compound & space group & case & functional & remark & specific surface energy [J/m2] \\
\hline
cesium tin telluride (CsSn6Te8) & P-3, no. 147 & (20-21) face & r²SCAN+rVV10 & - & 0.37 \\
magnesium zirconium nitride (MgZr3N) & Pm-3m, no. 221 & (111) face & r²SCAN & - & 1.90 \\
titanium aluminum germanide (TiAlGe) & Cmcm, no. 63 & (111) face & r²SCAN & - & 1.42 \\
CuPtSbS3 & P212121 & (001) surface & r²SCAN & - & 0.32 \\
ZnTa2N4 & Fd-3m & (310) surface & r²SCAN & - & 1.76 \\
Ag2PtF6 & R-3 & (10-11) surface, ending in F over Ag & r²SCAN+rVV10 & - & 0.37 \\
Li-Nd-In compound Li2Nd3In4 & C2/m, no. 12 & (001) face & r²SCAN & - & 0.86 \\
yttrium indium aluminum oxide (YInAl2O6) & Pmc21, no. 26 & (001) face & r²SCAN & - & 1.61 \\
strontium rhodium arsenide (SrRh2As2) & I4/mmm, no. 139 & (100) face, film 4.0 angstroms in thickness & GGA-PBEsol & - & 1.13 \\
Al2ZnSiN4 (102) & P21, no. 4 & - & r²SCAN & - & 2.12 \\
Y3ZnN & Pm-3m & (210) surface, ending in half a plane of YZn over Y2N & r²SCAN & - & 1.40 \\
Hf-Ir-Al compound Hf2IrAl3 & P63/mmc, no. 194 & (10-10) face, film 13.5 angstroms in thickness & N12 & doubtful: it includes the strain energy of another functional's geometry & 1.95 \\